Calculated properties

1. Ni7Pt2 in P-31m: LDA (remark: another spin order may be lower) magnetic moment 4.88 μB/formula unit
2. Mn2ZnO6 in P-31m: PBEsol magnetic moment 4.00 μB/formula unit